Simulation summary

a-Se-S-As (26 at.% S and 6 at.% As, balance Se) by r2SCAN with HSE06's shift (remark: a learned potential made the glass; this method failed a lab check: Tauc gap, between like materials) -> theoretical band gap energy by the Tauc method 1.595 eV
amorphous Sb31As16Te53 by r2SCAN with HSE06's shift (remark: a learned potential made the glass; this method failed a lab check: Tauc gap, between like materials) -> theoretical band gap energy by the Tauc method 0.574 eV
amorphous Al44Ta40Zr16 oxide by r2SCAN with HSE06's shift (remark: a learned potential made the glass) -> theoretical band gap energy by the Tauc method 4.874 eV, n (λ = 633 nm) 1.965
a-Al-Si-Y-Ti-O (cation ratio Al:Si:Y:Ti = 47:24:19:10) by r2SCAN with HSE06's shift (remark: a learned potential made the glass) -> theoretical band gap energy by the Tauc method 4.811 eV, n (λ = 633 nm) 1.748
a-Si-Al-B-O (cation ratio Si:Al:B = 76:16:8) by r2SCAN with HSE06's shift (remark: a learned potential made the glass) -> theoretical band gap energy by the Tauc method 7.191 eV, n (λ = 633 nm) 1.477
amorphous Hf87Si13 oxide by r2SCAN with HSE06's shift (remark: a learned potential made the glass) -> theoretical band gap energy by the Tauc method 5.591 eV, n (λ = 633 nm) 2.036
amorphous Zr72Si28 oxide by r2SCAN with HSE06's shift (remark: a learned potential made the glass) -> theoretical band gap energy by the Tauc method 5.250 eV, n (λ = 633 nm) 1.985
a-As-Te-Si (32 at.% Te and 29 at.% Si, balance As) by r2SCAN with HSE06's shift (remark: a learned potential made the glass; this method failed a lab check: Tauc gap, between like materials) -> theoretical band gap energy by the Tauc method 0.981 eV
a-Te-Ge-S (32 at.% Ge and 18 at.% S, balance Te) by r2SCAN with HSE06's shift (remark: a learned potential made the glass; this method failed a lab check: Tauc gap, between like materials) -> theoretical band gap energy by the Tauc method 0.670 eV
a-Si₂₁.₁Al₁₁.₈Y₇.₇O₃₅.₇N₂₃.₈ by r2SCAN with HSE06's shift (remark: a learned potential made the glass) -> theoretical band gap energy by the Tauc method 4.91 eV, n (λ = 633 nm) 1.842
amorphous Ti79Pb21 oxide by r2SCAN with HSE06's shift (remark: a learned potential made the glass) -> theoretical band gap energy by the Tauc method 3.764 eV, n (λ = 633 nm) 2.404
a-Si-Li-B-O (cation ratio Si:Li:B = 61:25:14) by r2SCAN with HSE06's shift (remark: a learned potential made the glass) -> theoretical band gap energy by the Tauc method 7.00 eV, n (λ = 633 nm) 1.503
a-Nb-Ti-O (cation ratio Nb:Ti = 54:46) by r2SCAN with HSE06's shift (remark: a learned potential made the glass) -> theoretical band gap energy by the Tauc method 4.142 eV, n (λ = 633 nm) 2.290
amorphous Ti67Si13Y13Ta7 oxide by r2SCAN with HSE06's shift (remark: a learned potential made the glass) -> theoretical band gap energy by the Tauc method 4.144 eV, n (λ = 633 nm) 2.185
amorphous Hf39Al33La28 oxide by r2SCAN with HSE06's shift (remark: a learned potential made the glass) -> theoretical band gap energy by the Tauc method 5.72 eV, n (λ = 633 nm) 1.954
a-La-Hf-Si-Al-O (cation ratio La:Hf:Si:Al = 38:26:19:17) by r2SCAN with HSE06's shift (remark: a learned potential made the glass) -> theoretical band gap energy by the Tauc method 5.813 eV, n (λ = 633 nm) 1.901